Compound & Space group & System & Method & Result \\
\hline
LuScSe₂BrCl & Pmm2 & lattice fixed to that of LuScS₂BrCl & SevenNet-l3i5+D3(BJ) (machine-learned potential) & min. optical phonon freq. at Γ (imag. as negative) 33.87 cm-1 \\
As₄S₃ & R3̄m & - & r2SCAN+D4 & formation energy per atom -0.05 eV atom⁻¹ \\
perovskite GdGaO₃(110) slab & - & O-terminated, with a half layer of O and Gd beneath & r2SCAN & outward relaxation of surface O atoms relative to the slab center -0.08 Å \\
Co₄ZnGe₆ (cobalt zinc germanide) & I4̄2m & - & r2SCAN & 4p orbital population per Ge atom (occupied states) 2.8; occupied Ge 4p band centre relative to E_F -4.22 eV \\